Calculated properties

At the r2SCAN+rVV10 level, YPd2In [Fm-3m] shows an atomic volume of 19.0 Å³ per atom.